Calculated properties

Within r2SCAN + spin-orbit coupling, BaAu2GeSeS3 in P1 (remark: The undoped crystal's own electrons and holes change the coefficient by 10 μV/K or more up to 10¹⁸ per cm³ at 900 K, and the second set's often at heavier doping and lower temperature too. Those values hang on the gap, and on giving electrons and holes the same relaxation time. r2SCAN usually makes a gap too narrow. HSE06 gives these bands a gap of 1.44 eV) is found to have an undoped electrical conductivity over relaxation time along the best-conducting direction at 600 K of 0.00032 ×10¹⁸ per Ω m s, an undoped electrical conductivity over relaxation time along the best-conducting direction at 900 K of 0.014 ×10¹⁸ per Ω m s, a second-highest principal conductivity over scattering time at 600 K without doping of 0.00025 ×10¹⁸ per Ω m s, a second-highest principal conductivity over scattering time at 900 K without doping of 0.011 ×10¹⁸ per Ω m s, a smallest principal value of intrinsic σ/τ at 600 K of 0.00023 ×10¹⁸ per Ω m s and a smallest principal value of intrinsic σ/τ at 900 K of 0.010 ×10¹⁸ per Ω m s.
ScCu4In in F-43m was studied in r2SCAN + spin-orbit coupling (remark: The undoped crystal's own electrons and holes change the coefficient by 10 μV/K or more up to 10²¹ per cm³ at 300 K, up to 10²¹ at 600 K and up to 10²¹ at 900 K, and the second set's often at heavier doping and lower temperature too. Those values hang on the overlap, and on giving electrons and holes the same relaxation time. r2SCAN can close a real gap. HSE06 gives these bands no gap), where its σ/τ (undoped, 300 K) equals 38 ×10¹⁸ per Ω m s, its σ/τ (undoped, 600 K) equals 44 ×10¹⁸ per Ω m s and its σ/τ (undoped, 900 K) equals 54 ×10¹⁸ per Ω m s.
bulk Janus 3R-molybdenum sulfoselenide was studied in r2SCAN + spin-orbit coupling (remark: The undoped crystal's own electrons and holes change the coefficient by 10 μV/K or more up to 10¹⁸ per cm³ at 900 K, and the second set's often at heavier doping and lower temperature too. Those values hang on the gap, and on giving electrons and holes the same relaxation time. r2SCAN usually makes a gap too narrow. HSE06 gives these bands a gap of 1.34 eV), where its σ/τ (undoped, 600 K) equals 0.00095 ×10¹⁸ per Ω m s and its σ/τ (undoped, 900 K) equals 0.038 ×10¹⁸ per Ω m s.
Within r2SCAN + spin-orbit coupling, AgIn3P2Se2 in P-4m2 (remark: The undoped crystal's own electrons and holes change the coefficient by 10 μV/K or more up to 10¹⁸ per cm³ at 600 K and up to 10¹⁹ at 900 K, and the second set's often at heavier doping and lower temperature too. Those values, of which some even have their sign reversed, hang on the gap, and on giving electrons and holes the same relaxation time. r2SCAN usually makes a gap too narrow. HSE06 gives these bands a gap of 0.92 eV) is found to have an intrinsic a-axis conductivity per unit relaxation time (σ_a/τ) at T = 300 K of 0.00030 ×10¹⁸ per Ω m s, an intrinsic a-axis conductivity per unit relaxation time (σ_a/τ) at T = 600 K of 0.071 ×10¹⁸ per Ω m s, an intrinsic a-axis conductivity per unit relaxation time (σ_a/τ) at T = 900 K of 0.53 ×10¹⁸ per Ω m s, a σ_cc/τ at zero doping and T = 300 K of 0.00023 ×10¹⁸ per Ω m s, a σ_cc/τ at zero doping and T = 600 K of 0.055 ×10¹⁸ per Ω m s and a σ_cc/τ at zero doping and T = 900 K of 0.41 ×10¹⁸ per Ω m s.